DFT results

We ran r²SCAN on ThMn2Co3 (P6/mmm) and found that its rigidity modulus is 27 GPa and its Young's modulus of elasticity is 77 GPa.
We ran r²SCAN on Zr₅Nb (No. 65) and found that its rigidity modulus is 25.6 GPa, its Young's modulus of elasticity is 70.4 GPa, its Poisson's ratio σ is 0.37, its volumetric mass density is 6.80 g cm⁻³, its modulus of hydrostatic compression is 93.1 GPa and its universal anisotropy factor A_U is 0.53.
We ran r²SCAN on Ba₅In₅Si (No. 187) and found that its rigidity modulus is 13.5 GPa, its Young's modulus of elasticity is 35.2 GPa, its Poisson's ratio σ is 0.31, its volumetric mass density is 5.50 g cm⁻³, its modulus of hydrostatic compression is 29.9 GPa and its universal anisotropy factor A_U is 0.27.
When Ti2MnRh3 (P4/mmm) is calculated with r²SCAN, the rigidity modulus is 56.4 GPa, the Young's modulus of elasticity is 154 GPa, the Poisson's ratio σ is 0.36, the volumetric mass density is 8.72 g cm⁻³, the modulus of hydrostatic compression is 190 GPa and the universal anisotropy factor A_U is 2.3.
When NiCu6Au (P4/mmm) is calculated with r²SCAN, the rigidity modulus is 59.8 GPa, the Young's modulus of elasticity is 161 GPa, the Poisson's ratio σ is 0.34, the volumetric mass density is 10.9 g cm⁻³, the modulus of hydrostatic compression is 170 GPa and the universal anisotropy factor A_U is 1.3.
When HfZr₂Pd₄As₄ (No. 6) is calculated with r²SCAN, the rigidity modulus is 55.7 GPa, the Young's modulus of elasticity is 147 GPa, the Poisson's ratio σ is 0.32, the volumetric mass density is 9.03 g cm⁻³, the modulus of hydrostatic compression is 133 GPa and the universal anisotropy factor A_U is 0.21.
When ScRhCuAu (No. 47) is calculated with r²SCAN, the rigidity modulus is 68.9 GPa, the Young's modulus of elasticity is 181 GPa, the Poisson's ratio σ is 0.31, the volumetric mass density is 11.1 g cm⁻³, the modulus of hydrostatic compression is 161 GPa and the universal anisotropy factor A_U is 0.33.
When Ti4Mn2Ga5 (P2/m) is calculated with r²SCAN, the rigidity modulus is 50.6 GPa, the Young's modulus of elasticity is 131 GPa, the Poisson's ratio σ is 0.30, the volumetric mass density is 6.30 g cm⁻³ and the modulus of hydrostatic compression is 109 GPa.